Calculated properties

At the GGA-PBEsol level, In6N3P2As in No. 156 shows a unit cell volume (Z = 1) of 245.4 Å³.
According to GGA-PBE, CsLi3S2 in No. 164 has a unit cell volume of 204.0 Å³ and a number of formula units Z of 1.
At the AM05+U level, MgCu2O3 in No. 59 shows a unit cell volume of 118.2 Å³ and a number of atoms in the cell of 12.
At the SevenNet-0 (machine-learned potential) level, NaYIn2Br6 in No. 146 shows a unit cell volume (hexagonal axes) of 1086 Å³ and a number of atoms in the cell of 30.
At the r²SCAN level, K2Te in Fm-3m shows a unit cell volume (12 atoms) of 547.2 Å³.
According to GGA-PBE, RbAgCd4As2 in R-3m has a unit cell volume (hexagonal axes, 24 atoms) of 678.5 Å³.
At the r²SCAN level, SrMnGe3 in No. 194 shows a unit cell volume (10 atoms) of 198.3 Å³ and a volume per atom of 19.83 Å³.
At the MACE-MPA-0 (machine-learned potential) level, Al2NP in No. 160 shows a unit cell volume (hexagonal axes) of 181.9 Å³ and a number of atoms in the cell of 12.
According to PET-OMat-S (machine-learned potential), chalcopyrite magnesium silicon nitride has a unit cell volume (Z = 4) of 173.0 Å³ and a volume per atom of 10.81 Å³.
According to TPSS, wurtzite AlSb in P63mc has a unit cell volume of 119.6 Å³ and a number of atoms in the cell of 4.
At the GGA-PBEsol level, TaTiW in Imma shows a unit cell volume of 199.7 Å³ and a number of atoms in the cell of 12.
At the r2SCAN+rVV10 level, (ClO2)SbF6 in No. 13 shows a unit cell volume (Z = 2) of 278.4 Å³ and a volume per atom of 13.92 Å³.
According to GGA-PBE, SiO2 in Pna21 has a unit cell volume of 185.5 Å³ and a number of formula units Z of 4.
According to GGA-PBEsol, Ge5SiC4 in No. 44 has a unit cell volume of 273.2 Å³ and a number of formula units Z of 2.
At the PET-OMat-S (machine-learned potential) level, HfMn2Pt9 in No. 164 shows a unit cell volume (12 atoms) of 187.1 Å³.
At the BLYP level, tantalum(V) oxide in No. 8 shows a unit cell volume (Z = 6) of 569.2 Å³.
According to PET-OMat-S (machine-learned potential), Ga3Al3P4As2 in P3m1 has a unit cell volume (Z = 1) of 261.1 Å³.
According to r²SCAN, Os7Si3B5 in No. 189 has a unit cell volume (Z = 1) of 167.4 Å³.
At the r²SCAN level, Na3Pt3Sb2 in No. 166 shows a unit cell volume (hexagonal axes) of 529.4 Å³, a number of formula units Z of 3 and a volume per atom of 22.06 Å³.
At the r2SCAN+rVV10 level, WP2Se7 in No. 166 shows a unit cell volume (hexagonal axes) of 673.2 Å³ and a number of formula units Z of 3.
At the r2SCAN+rVV10 level, CsCaP in P4/nmm shows a unit cell volume (6 atoms) of 204.8 Å³.
According to r²SCAN, Ga5Te6 in No. 12 has a unit cell volume of 578.5 Å³ and a number of atoms in the cell of 22.
At the r2SCAN+rVV10 level, BaGa2Te4 in No. 125 shows a unit cell volume of 485.7 Å³ and a number of formula units Z of 2.
According to GGA-PBEsol, Fr2KYBr6 in Fm-3m has a unit cell volume (Z = 4) of 1588 Å³.